First-principles data

formula; space group; functional; result
Ba2FeO4; No. 62; r2SCAN+U; "average volume of barium atoms by Bader partitioning 23.7 Å^3; average volume of iron atoms by Bader partitioning 8.7 Å^3; average volume of oxygen atoms by Bader partitioning 15.4 Å^3"
KTaO3; Pm-3m; DFT-r2SCAN; "average volume of potassium atoms by Bader partitioning 15.4 Å^3; average volume of tantalum atoms by Bader partitioning 9.0 Å^3; average volume of oxygen atoms by Bader partitioning 13.0 Å^3"